* rhombohedral ScAlO3 in R-3c, rhombohedral: PBEsol unit cell volume (hexagonal axes) 282.6 Å³, number of atoms in the cell 30
* hexagonal Ni6Ge2B in P-62m, hexagonal: r²SCAN volume of the unit cell 95.76 Å³, number of atoms in the cell 9, volume per atom 10.64 Å³
* orthorhombic CaYCu2Ga4 in Amm2, orthorhombic: r2SCAN+SOC volume of the conventional unit cell (Z = 2) 283.6 Å³, volume per atom 17.73 Å³
* cubic ordered Mg0.5Zn0.5Rh2O4 in F-43m, cubic: SevenNet-l3i5 (machine-learned potential) unit cell volume 647.9 Å³, number of atoms in the cell 56, volume per atom 11.57 Å³
* monoclinic BaGe2O5 in C2/c, monoclinic: SevenNet-0 (machine-learned potential) unit cell volume 433.1 Å³, number of formula units Z 4
* Cs5CuBi2 in R-3m: r²SCAN unit cell volume (hexagonal axes, Z = 3) 1125 Å³
* CsCl-type LaZn: PBEsol volume of the conventional unit cell 50.23 Å³, number of atoms in the cell 2
* trigonal ordered Hf0.25Zr0.25Ti0.5S2 in P3m1, trigonal: SCAN+rVV10 conventional cell volume (12 atoms) 250.0 Å³